- ZrPd$_{12}$Au$_{6}$ [R-3]: r2SCAN bulk resistivity times mean free path along the axis where the product is largest 28.7 ×10⁻¹⁶ Ω m²